{"compound": "AlInP₂(100) (P4̄m2) [zincblende (110)] with a LuN(100) (Fm3̄m) overlayer", "method": "r2SCAN+rVV10", "work of separation [J m-2]": 0.829, "smallest cross-interface atomic separation [Å]": 1.95, "interfacial dipole [eV]": -2.09}
{"compound": "tetragonal RbMnCl₂Br", "space_group": "I4/mcm, No. 140", "system": "neutral Cl vacancy defect (Vac(Cl)), 30-atom simulation cell", "method": "r2SCAN", "remark": "doubtful", "net spin magnetization integrated over the cell [Bohr magnetons]": 0.020, "maximum site-projected spin moment [Bohr magnetons]": 4.350}